First-principles data

When Pt3Al on amorphous Al2O3 is calculated with r²SCAN (remark: a learned potential made the glass), the Φ_m of the separated electrode is 4.95 eV and the unrelaxed W_sep is 1.53 J/m².